## VPtGe [#11], +1.5% (100) biaxial strain
DFT-r2SCAN results
maximum distance from V to its first-shell neighbors: 3.000 Å
strain along the (100) plane normal: -1.678 %